Simulation summary

compound  space group  functional  result
Al₂ErGe₂  P-3m1  PET-OMat-S (machine-learned potential)  cell volume V 103.9 Å³; number of atoms in the cell 5
CdBiS₂Cl  Pnma  r2SCAN+rVV10  cell volume V (20 atoms) 471.4 Å³
Sc₂O₃ (scandium oxide)  Pbcn  SevenNet-0 (machine-learned potential)  cell volume V (Z = 4) 231.1 Å³
CuAl2PN4  I-42m  r2SCAN meta-GGA  cell volume V (16 atoms) 159.4 Å³